Computed values

| Compound | Symmetry | System | Theory | Remark | Result |
|---|---|---|---|---|---|
| lanthanum aluminate (110) [Pm-3m] covered by gallium phosphide (110) [F-43m] | - | - | r2SCAN+rVV10 | - | work of interfacial separation 1.57 J m⁻²; smallest cross-interface atomic separation 1.96 Å; interface dipole Δ 1.70 eV |
| TlVPS5 | C2/m, No. 12 | - | r2SCAN with spin–orbit coupling | - | orbital magnetic moment of vanadium with spins along the b axis -0.019 μ_B; orbital magnetic moment of vanadium with spins along [302] -0.010 μ_B |
| TbAgSe2 | I41md, No. 109 | - | r2SCAN with spin–orbit coupling | The undoped crystal's own electrons and holes change the coefficient by 10 μV/K or more up to 10¹⁸ per cm³ at 900 K, and the second set's often at heavier doping and lower temperature too. Those values hang on the gap, and on giving electrons and holes the same relaxation time. r2SCAN usually makes a gap too narrow. In the DFT code and without spin-orbit coupling, HSE06 gives these bands a gap of 1.43 eV | Seebeck coefficient S of the undoped material at 600 K -233 μV K⁻¹; Seebeck coefficient S of the undoped material at 900 K -69 μV K⁻¹ |
| germanium telluride (11-20) [R3m] covered by vanadium aluminum carbide (0001) [P63/mmc] | - | - | r2SCAN+rVV10 | - | smallest cross-interface atomic separation 2.40 Å; interface dipole Δ 0.50 eV |
| CaAlSiO4F | C2/c, No. 15 | temperature: 600 K | DFT (r2SCAN) | - | grain-interior phonon thermal conductivity parallel to a at 100 nm grain size 3.7 W/m-K; b-axis κ_ph within one 100 nm crystallite 3.7 W/m-K; c-axis lattice thermal conductivity of a single 100 nm grain 2.9 W/m-K |
| (111) Mg3PtO2(BO3)2 surface | C2/m, No. 12 | outermost layer O, subsurface half a layer of Mg2B2, 2 O, O and MgPt | DFT (r2SCAN) | - | out-of-plane displacement of outer oxygen atoms (positive away from the slab centre) -0.40 Å |
| NaAg4Cl5 | I4/mmm, No. 139 | -0.75% axial strain in the [001] direction | MVS | - | calculated direct band gap 3.186 eV |
| TiSSe | Pmn21, No. 31 | - | rVV10 | - | minimum optical phonon frequency ω_min at the Γ point (imaginary modes negative) -37.92 cm⁻¹ |
| CuBSe2 | C2/m, No. 12 | - | DFT (r2SCAN) | - | elastic constant C44 11.0 GPa; elastic constant C55 33.0 GPa; elastic constant C66 25.4 GPa; elastic constant C15 -17.6 GPa; elastic constant C25 -11.6 GPa; elastic constant C35 -11.9 GPa |
| Ba2FePtO6 | Fm-3m, No. 225 | biaxial ε_∥ = -0.8%, (110) plane | OFR2 | - | net spin moment 0.6 μ_B/atom |
| A15 Ti3Pt | - | biaxial ε_∥ = -2%, (111) plane | PET-OMAD-S (machine-learned potential) | - | minimum optical phonon frequency ω_min at the Γ point (imaginary modes negative) 123.8 cm⁻¹ |
| zinc-blende SiGe | F-43m, No. 216 | vacancy–F defect pair (V_Si–F_i), ordered mixed crystal | hybrid DFT (HSE06) | v_Si–F_i(-2) can rearrange into a lower defect | total magnetisation (charge state -2) 1 μ_B |
| La2AgZn3Al4 | P-4m2 | - | DFT (r2SCAN) | - | rigidity modulus 48.6 GPa; elastic modulus 121 GPa; Poisson ratio 0.24; D_calc 5.65 g cm⁻³; B 78.8 GPa; universal elastic anisotropy (A_U) 0.33 |
| GdCuGe | P63/mmc | - | PET-OMat-S (machine-learned potential) | - | formation energy from the elements -0.7 eV atom⁻¹ |
| LaFeB | P4/nmm, No. 129 | - | r2SCAN+rVV10 | - | electronic DOS at the Fermi energy 0.33 per eV per atom |
| Sr2Ru2BP2 | C2/m, No. 12 | - | DFT (r2SCAN) | - | Ru 4d orbital occupancy per atom 7.5; occupied Ru 4d band center relative to the Fermi level -3.21 eV; B 2p orbital occupancy per atom 2.4; occupied B 2p band center relative to the Fermi level -2.92 eV; P 3p orbital occupancy per atom 3.9; occupied P 3p band center relative to the Fermi level -3.93 eV |